Simulation summary

AgF4Fe (Cmcm) | PBEsol+DMFT (remark: not the ground state) | maximum long-time d-shell magnetic moment in the paramagnetic phase: 4.824 μ_B | largest instantaneous d-shell magnetic moment: 4.840 μ_B
gold(I) fluoride (P2_1/m) | r²SCAN+rVV10 | N(E_F): 0.057 per eV per atom
BaMnO3 (P63mc), on the r2SCAN+U structure | G0W0 from r²SCAN+U | calculated bandgap energy: 4.21 eV
C7H3BaNO4 (C2/c) | DFT-HSE06 | calculated E_g^dir: 4.54 eV | calculated E_gap with SO coupling: 4.46 eV
CuSeTe (P2_13) | DFT-r2SCAN | volume: 21.8 Å³ per atom
CmSeCl (Pnma) | DFT-r2SCAN | total moment μ_tot: 0.00 μB per formula unit
SSe3Te3Y8 (R-3m) | r²SCAN+rVV10 | optical reflectivity R at 450 nm: 38 % | optical reflectivity R at 550 nm: 46 % | optical reflectivity R at 633 nm: 52 % | optical reflectivity R at 650 nm: 52 %
MgGe(PO4)2 (C2/m), at 600 K | DFT-r2SCAN | κ_L along a: 5.0 W m⁻¹ K⁻¹ | lattice contribution to the b-axis thermal conductivity: 6.7 W m⁻¹ K⁻¹ | κ_L along c: 3.1 W m⁻¹ K⁻¹
AuSn (Cmcm), 119Sn Mössbauer spectrum | DFT-r2SCAN | Sn Mössbauer isomer shift with respect to CaSnO3 or SnO2: 2.59 mm/s | quadrupolar splitting for Sn: -0.30 mm/s | EFG V_zz (Sn): 3.51 ×10²¹ V/m² | asymmetry parameter η of the Sn EFG tensor: 0.49
Si2TaZr2(100) surface (P4/mbm), 17.1 Å film | r²SCAN+SOC (remark: doubtful: it includes the strain energy of another functional's geometry) | surface energy: 2.70 J/m^2
TeS (P1) | HSE06 + spin-orbit coupling | undoped conductivity σ divided by scattering time τ at 600 K: 1.4e-05 ×10¹⁸ per Ω m s | undoped conductivity σ divided by scattering time τ at 900 K: 0.0021 ×10¹⁸ per Ω m s
In3IrPd2 (Cmmm) | DFT-r2SCAN | Ir–In nearest-neighbor distance: 2.80 angstrom | Pd–In nearest-neighbor distance: 2.80 angstrom